Simulation summary

ReOs7 (P-6m2)
functional: SG4
unit cell volume: 111.6 Å³
number of formula units Z: 1

szomolnokite (FeSO4·H2O)
functional: r²SCAN+U
unit cell volume (36 atoms): 367.6 Å³

Li1 O4 Sb1 Zn1 (I-4)
functional: PBEsol
unit cell volume: 194.2 Å³
number of formula units Z: 2
volume per atom: 13.87 Å³

Al1 B1 Sb2 (Cm)
functional: AM05
unit cell volume: 155.5 Å³
number of formula units Z: 2